Simulation summary

Crystal & Space group & Theory & Result \\
\hline
SrPd2GeSb & P4/nmm & r2SCAN meta-GGA & orbital-resolved DOS at E$_F$ for Sr 4d (eV⁻¹ per Sr atom) 0.42; orbital-resolved DOS at E$_F$ for Pd 4d (eV⁻¹ per Pd atom) 0.33; orbital-resolved DOS at E$_F$ for Ge 4s (eV⁻¹ per Ge atom) 0.098; orbital-resolved DOS at E$_F$ for Ge 4p (eV⁻¹ per Ge atom) 0.44; orbital-resolved DOS at E$_F$ for Sb 5s (eV⁻¹ per Sb atom) 0.029; orbital-resolved DOS at E$_F$ for Sb 5p (eV⁻¹ per Sb atom) 0.64 \\
Sc$_4$Cu$_3$Ga$_{16}$ & P4/mmm, no. 123 & r2SCAN meta-GGA & orbital-resolved DOS at E$_F$ for Sc 3d (eV⁻¹ per Sc atom) 0.64; orbital-resolved DOS at E$_F$ for Cu 3d (eV⁻¹ per Cu atom) 0.12; orbital-resolved DOS at E$_F$ for Ga 4s (eV⁻¹ per Ga atom) 0.10; orbital-resolved DOS at E$_F$ for Ga 4p (eV⁻¹ per Ga atom) 0.22 \\
Fe3Co5 & C2 & r2SCAN meta-GGA & orbital-resolved DOS at E$_F$ for Fe 3d (eV⁻¹ per Fe atom) 0.37; orbital-resolved DOS at E$_F$ for Co 3d (eV⁻¹ per Co atom) 0.53 \\
La$_8$Ir$_5$Ag & I-4, no. 82 & r2SCAN meta-GGA & orbital-resolved DOS at E$_F$ for La 5d (eV⁻¹ per La atom) 0.28; orbital-resolved DOS at E$_F$ for La 4f (eV⁻¹ per La atom) 0.034; orbital-resolved DOS at E$_F$ for Ir 5d (eV⁻¹ per Ir atom) 0.083; orbital-resolved DOS at E$_F$ for Ag 4d (eV⁻¹ per Ag atom) 0.018 \\
Mn$_5$Fe & C2/m, no. 12 & r2SCAN meta-GGA & orbital-resolved DOS at E$_F$ for Mn 3d (eV⁻¹ per Mn atom) 0.47; orbital-resolved DOS at E$_F$ for Fe 3d (eV⁻¹ per Fe atom) 0.41 \\
Zr$_2$FePd$_9$ & P4/mmm, no. 123 & r2SCAN meta-GGA & orbital-resolved DOS at E$_F$ for Zr 4d (eV⁻¹ per Zr atom) 0.19; orbital-resolved DOS at E$_F$ for Fe 3d (eV⁻¹ per Fe atom) 0.39; orbital-resolved DOS at E$_F$ for Pd 4d (eV⁻¹ per Pd atom) 0.043 \\
MnAsTe4 & P2/m & r²SCAN+rVV10 & orbital-resolved DOS at E$_F$ for Mn 3d (eV⁻¹ per Mn atom) 0.26; orbital-resolved DOS at E$_F$ for As 4s (eV⁻¹ per As atom) 0.14; orbital-resolved DOS at E$_F$ for As 4p (eV⁻¹ per As atom) 0.10; orbital-resolved DOS at E$_F$ for Te 5s (eV⁻¹ per Te atom) 0.010; orbital-resolved DOS at E$_F$ for Te 5p (eV⁻¹ per Te atom) 0.64 \\
Ba$_2$SrB$_{18}$ & P4/mmm, no. 123 & r2SCAN meta-GGA & orbital-resolved DOS at E$_F$ for Ba 5d (eV⁻¹ per Ba atom) 0.018; orbital-resolved DOS at E$_F$ for Sr 4d (eV⁻¹ per Sr atom) 0.013; orbital-resolved DOS at E$_F$ for B 2p (eV⁻¹ per B atom) 0.008 \\
triiron tetraselenide & P-1, no. 2 & r2SCAN meta-GGA & orbital-resolved DOS at E$_F$ for Fe 3d (eV⁻¹ per Fe atom) 0.35; orbital-resolved DOS at E$_F$ for Se 4p (eV⁻¹ per Se atom) 0.26 \\
ScPdPt & Cmcm, no. 63 & r2SCAN meta-GGA & orbital-resolved DOS at E$_F$ for Sc 3d (eV⁻¹ per Sc atom) 0.43; orbital-resolved DOS at E$_F$ for Pd 4d (eV⁻¹ per Pd atom) 0.20; orbital-resolved DOS at E$_F$ for Pt 5d (eV⁻¹ per Pt atom) 0.12 \\
ZrRhPtIn & I-4m2, no. 119 & r2SCAN meta-GGA & orbital-resolved DOS at E$_F$ for Zr 4d (eV⁻¹ per Zr atom) 0.19; orbital-resolved DOS at E$_F$ for Rh 4d (eV⁻¹ per Rh atom) 0.20; orbital-resolved DOS at E$_F$ for Pt 5d (eV⁻¹ per Pt atom) 0.11; orbital-resolved DOS at E$_F$ for In 5s (eV⁻¹ per In atom) 0.004; orbital-resolved DOS at E$_F$ for In 5p (eV⁻¹ per In atom) 0.13 \\
TmNiSi$_2$ & Cmcm, no. 63 & r2SCAN meta-GGA & orbital-resolved DOS at E$_F$ for Tm 5d (eV⁻¹ per Tm atom) 0.45; orbital-resolved DOS at E$_F$ for Ni 3d (eV⁻¹ per Ni atom) 0.29; orbital-resolved DOS at E$_F$ for Si 3p (eV⁻¹ per Si atom) 0.19 \\
BaIr$_4$Si$_4$ & I4/m, no. 87 & r2SCAN meta-GGA & orbital-resolved DOS at E$_F$ for Ba 5d (eV⁻¹ per Ba atom) 0.33; orbital-resolved DOS at E$_F$ for Ir 5d (eV⁻¹ per Ir atom) 0.49; orbital-resolved DOS at E$_F$ for Si 3p (eV⁻¹ per Si atom) 0.17 \\
K$_8$Na$_3$Tl$_{13}$ & R-3m, no. 166 & r2SCAN meta-GGA & orbital-resolved DOS at E$_F$ for Tl 6s (eV⁻¹ per Tl atom) 0.035; orbital-resolved DOS at E$_F$ for Tl 6p (eV⁻¹ per Tl atom) 0.30 \\
SrCaRuO$_4$ & I4mm, no. 107 & r2SCAN meta-GGA & orbital-resolved DOS at E$_F$ for Sr 4d (eV⁻¹ per Sr atom) 0.029; orbital-resolved DOS at E$_F$ for Ca 3d (eV⁻¹ per Ca atom) 0.030; orbital-resolved DOS at E$_F$ for Ru 4d (eV⁻¹ per Ru atom) 1.06; orbital-resolved DOS at E$_F$ for O 2p (eV⁻¹ per O atom) 0.12 \\
Y$_3$Ir$_2$Ge$_2$ & Pbcm, no. 57 & r2SCAN meta-GGA & orbital-resolved DOS at E$_F$ for Y 4d (eV⁻¹ per Y atom) 0.60; orbital-resolved DOS at E$_F$ for Ir 5d (eV⁻¹ per Ir atom) 0.27; orbital-resolved DOS at E$_F$ for Ge 4s (eV⁻¹ per Ge atom) 0.017; orbital-resolved DOS at E$_F$ for Ge 4p (eV⁻¹ per Ge atom) 0.25 \\
EuGe & Cmcm, no. 63 & r2SCAN meta-GGA & orbital-resolved DOS at E$_F$ for Eu 5d (eV⁻¹ per Eu atom) 0.43; orbital-resolved DOS at E$_F$ for Eu 4f (eV⁻¹ per Eu atom) 0.89; orbital-resolved DOS at E$_F$ for Ge 4s (eV⁻¹ per Ge atom) 0.006; orbital-resolved DOS at E$_F$ for Ge 4p (eV⁻¹ per Ge atom) 0.17 \\
Zr2GaGe & P21/m & r2SCAN meta-GGA & orbital-resolved DOS at E$_F$ for Zr 4d (eV⁻¹ per Zr atom) 0.66; orbital-resolved DOS at E$_F$ for Ga 4s (eV⁻¹ per Ga atom) 0.004; orbital-resolved DOS at E$_F$ for Ga 4p (eV⁻¹ per Ga atom) 0.085; orbital-resolved DOS at E$_F$ for Ge 4s (eV⁻¹ per Ge atom) 0.004; orbital-resolved DOS at E$_F$ for Ge 4p (eV⁻¹ per Ge atom) 0.058 \\
Pd5PtAu6 & Immm & r2SCAN meta-GGA & orbital-resolved DOS at E$_F$ for Pd 4d (eV⁻¹ per Pd atom) 0.59; orbital-resolved DOS at E$_F$ for Pt 5d (eV⁻¹ per Pt atom) 0.85; orbital-resolved DOS at E$_F$ for Au 5d (eV⁻¹ per Au atom) 0.14 \\
C15 NpIr$_2$ & - & r2SCAN meta-GGA & orbital-resolved DOS at E$_F$ for Np 6d (eV⁻¹ per Np atom) 0.42; orbital-resolved DOS at E$_F$ for Np 5f (eV⁻¹ per Np atom) 1.38; orbital-resolved DOS at E$_F$ for Ir 5d (eV⁻¹ per Ir atom) 0.73 \\
Zr4TiBi & C2/c & r2SCAN meta-GGA & orbital-resolved DOS at E$_F$ for Zr 4d (eV⁻¹ per Zr atom) 1.06; orbital-resolved DOS at E$_F$ for Ti 3d (eV⁻¹ per Ti atom) 0.73; orbital-resolved DOS at E$_F$ for Bi 6s (eV⁻¹ per Bi atom) 0.012; orbital-resolved DOS at E$_F$ for Bi 6p (eV⁻¹ per Bi atom) 0.26 \\
Cs$_3$HgSn$_4$ & Pmmn, no. 59 & r2SCAN meta-GGA & orbital-resolved DOS at E$_F$ for Hg 5d (eV⁻¹ per Hg atom) 0.016; orbital-resolved DOS at E$_F$ for Sn 5s (eV⁻¹ per Sn atom) 0.009; orbital-resolved DOS at E$_F$ for Sn 5p (eV⁻¹ per Sn atom) 0.56 \\
Y$_3$Ni$_{19}$B$_{10}$ & C2/m, no. 12 & r2SCAN meta-GGA & orbital-resolved DOS at E$_F$ for Y 4d (eV⁻¹ per Y atom) 0.32; orbital-resolved DOS at E$_F$ for Ni 3d (eV⁻¹ per Ni atom) 0.60; orbital-resolved DOS at E$_F$ for B 2p (eV⁻¹ per B atom) 0.28 \\
Ni$_6$Cu$_5$Si & Cmmm, no. 65 & r2SCAN meta-GGA & orbital-resolved DOS at E$_F$ for Ni 3d (eV⁻¹ per Ni atom) 0.35; orbital-resolved DOS at E$_F$ for Cu 3d (eV⁻¹ per Cu atom) 0.11; orbital-resolved DOS at E$_F$ for Si 3p (eV⁻¹ per Si atom) 0.22 \\